* K2Hf2Se5 (1 3 0) surface [Cmc21, No. 36]: DFT-r2SCAN (remark: perhaps lowered by a distortion) surface energy γ 0.44 J/m²